Computed values

formula, space group, theory, incompressibility [GPa]
monoclinic La2Mg3Rh2, C2/m, r2SCAN meta-GGA, 62
tetragonal AgIn4GaSe8, P-42m, r²SCAN+rVV10, 34